Simulation summary

BrDyPo (space group Pmmn) / the RPA on parting layers (on PBEsol's orbitals, with r²SCAN+rVV10's spacing and relaxation) / exfoliation energy in the random phase approximation 10.9 meV Å⁻²